First-principles data

Q: What does DFT (PBE) give for Tl5AgSe3 in P-62m?
A: The cell volume V is 295.3 Å³ and the number of atoms in the cell is 9.

Task: estimate the DFT (LDA) result for NbCl5 in P63/mmc.
Answer: unit-cell volume (12 atoms) 338.1 Å³

Q: What does HISS give for Al1 Cd1 Rh2 in Fm3̄m?
A: The unit cell volume is 232.9 Å³ and the number of formula units Z is 4.

Task: estimate the vdW-DF-cx result for magnetite (iron(II,III) oxide) in Fd3̄m.
Answer: cell volume (Z = 8) 570.6 Å³

Task: estimate the r2SCAN+rVV10 result for Eu1 Ge2 Li5 in R3̄m.
Answer: volume of the unit cell (hexagonal axes) 471.8 Å³ and number of formula units Z 3

Q: What does DFT (r2SCAN) give for silver aluminum telluride in I4̄2d?
A: The conventional cell volume (16 atoms) is 491.5 Å³.

Task: estimate the PET-OMat-S (machine-learned potential) result for Al1 In2 N3 in Cm.
Answer: volume of the conventional unit cell (24 atoms) 337.2 Å³ and volume per atom 14.05 Å³

Task: estimate the DFT (PBE) result for hcp palladium in P6₃/mmc.
Answer: unit cell volume 30.75 Å³ and number of atoms in the cell 2

Task: estimate the r2SCAN+U+rVV10 result for Cu2 O5 Ra2 in Pna2₁.
Answer: volume of the conventional unit cell (36 atoms) 618.8 Å³

Task: estimate the DFT (PBEsol) result for Al4 Co1 Cu1 O8 in F4̄3m.
Answer: cell volume V (56 atoms) 527.9 Å³

Q: What does DFT (PBE) give for Ge1 P4 Si2 in P2₁/m?
A: The conventional cell volume is 322.2 Å³, the number of formula units Z is 2 and the volume per atom is 23.01 Å³.

Task: estimate the hybrid DFT (HSE06) result for Mg1 Zn2 Zr1 in P4/mmm.
Answer: volume of the unit cell 72.52 Å³ and number of formula units Z 1